According to r2SCAN, Y2PTe (C2/m) has a density of states within about 0.4 eV of the Fermi level of 0.348 states/eV per atom. According to MS0, Ca20InHg11 (Cmm2, #35) has a density of states within about 0.4 eV of the Fermi level of 0.809 states/eV per atom. According to HSE06, the point defect Cu_Ag in YAgAl (P3m1, #156) (1 in every 18 substituted) has a density of states within about 0.4 eV of the Fermi level of 0.394 states/eV per atom. According to HSE06, the point defect Fe_Cu in Zr5CuSb3 (P6_3/mcm, #193) (1 in every 4 substituted) has a density of states within about 0.4 eV of the Fermi level of 0.476 states/eV per atom.